r²SCAN+rVV10 predicts that Sc2TiO (space group Cmmm) has a unit cell volume of 127.7 Å³ and a number of formula units Z of 2. SevenNet-0+D3(BJ) (machine-learned potential) predicts that Sr2NbN3 (space group C2/c) has a unit cell volume of 836.9 Å³ and a number of formula units Z of 8. PBE predicts that Zr2S3Te (space group C2) has a unit cell volume of 412.1 Å³, a number of formula units Z of 2 and a volume per atom of 34.34 Å³. r2SCAN gives LiMn3Te4 (space group R-3m) a unit cell volume (hexagonal axes, 24 atoms) of 586.3 Å³. LDA predicts that NiAl2 (space group P-3m1) has a unit cell volume (3 atoms) of 38.78 Å³. r²SCAN+rVV10 predicts that Cu3ZnTe4 (space group I-42m) has a unit cell volume (16 atoms) of 405.1 Å³. LDA gives K2NiCl4 (space group I4/mmm) (remark: doubtful) a unit cell volume of 313.7 Å³ and a number of formula units Z of 2. r2SCAN predicts that MgCd2MoO6 (space group C2/m) has a unit cell volume (20 atoms) of 229.0 Å³. r²SCAN+rVV10 gives Sn4SF6 (space group Cmc21) a unit cell volume of 896.3 Å³ and a number of formula units Z of 4. Stillinger-Weber (force field) predicts that coloradoite (HgTe) has a unit cell volume (Z = 4) of 269.6 Å³. r2SCAN gives Y(CO3)Cl (space group P-6m2) a unit cell volume of 108.6 Å³ and a number of atoms in the cell of 6. PBEsol+D3(BJ) gives cubic GaSb a unit cell volume (Z = 4) of 221.3 Å³. SCAN+rVV10 gives ScAl3Te6 (space group R3) a unit cell volume (hexagonal axes) of 828.1 Å³ and a number of formula units Z of 3. PET-OMat-S (machine-learned potential) gives Mg3IrCu (space group Cmcm) a unit cell volume (20 atoms) of 331.7 Å³. PBEsol gives Ni3Zn (space group P4/mmm) a unit cell volume (4 atoms) of 43.64 Å³ and a volume per atom of 10.91 Å³. MACE-MPA-0 (machine-learned potential) predicts that TiVZn4 (space group P4/mmm) has a unit cell volume (Z = 1) of 86.22 Å³ and a volume per atom of 14.37 Å³. r2SCAN predicts that Na2ThOs4Si2P2 (space group Immm) has a unit cell volume (Z = 2) of 358.4 Å³ and a volume per atom of 16.29 Å³. r²SCAN+U gives HgFeF3 (space group C2/m) a unit cell volume of 414.2 Å³ and a number of formula units Z of 4. r2SCAN predicts that Sr3Ga3Ge2SbO14 (space group P321) has a unit cell volume of 312.1 Å³ and a number of formula units Z of 1. optPBE-vdW predicts that MoPt2Cu (space group Cmmm) has a unit cell volume (8 atoms) of 118.6 Å³. r2SCAN gives BaCa2O3 (space group Pmma) a unit cell volume (24 atoms) of 394.3 Å³ and a volume per atom of 16.43 Å³. r2SCAN gives Cd6SnO8 (space group Fm-3m) a unit cell volume of 822.6 Å³ and a number of formula units Z of 4. r2SCAN predicts that NaCuPuS3 (space group Cmcm) has a unit cell volume (Z = 4) of 516.0 Å³. PET-OMat-S (machine-learned potential) gives PtSeO4 (space group Cmcm) a unit cell volume (24 atoms) of 305.0 Å³. r²SCAN+rVV10 predicts that PdICl (space group P-1) has a unit cell volume of 171.3 Å³ and a number of atoms in the cell of 6. PBEsol gives CrNi2Te4 (space group C2/m) a unit cell volume of 282.1 Å³ and a number of atoms in the cell of 14. GFN1-xTB (tight binding) gives wurtzite InN a unit cell volume (4 atoms) of 69.65 Å³. r2SCAN gives Hf4Zr4CN (space group C2/m) a unit cell volume of 377.2 Å³, a number of formula units Z of 2 and a volume per atom of 18.86 Å³. r²SCAN+SOC predicts that YbPo (space group Fm-3m) has a unit cell volume of 265.2 Å³ and a number of atoms in the cell of 8. PBEsol predicts that TiPd3Al2 (space group P-3m1) has a unit cell volume (6 atoms) of 87.14 Å³ and a volume per atom of 14.52 Å³. PBE predicts that CrSeO6 (space group Pmma) has a unit cell volume (Z = 2) of 253.4 Å³. r²SCAN+rVV10 gives RbTlAl2Cl8 (space group R-3) a unit cell volume (hexagonal axes, 36 atoms) of 1040 Å³ and a volume per atom of 28.88 Å³.